Calculated properties

When LaAuO2 (R-3m) is calculated with r2SCAN shifted to the HSE06 gap with spin–orbit coupling, the refractive index at 589 nm (E ⊥ c) is 2.29 and the refractive index for 589 nm light polarised parallel to the c-axis is 2.19.

When CuNbO3F (P-1) (at 600 K) is calculated with r²SCAN, the κph ∥ a is 4.0 W m-1 K-1, the LTC along the b-axis is 2.7 W m-1 K-1 and the lattice thermal conductivity κl in the c direction is 4.4 W m-1 K-1.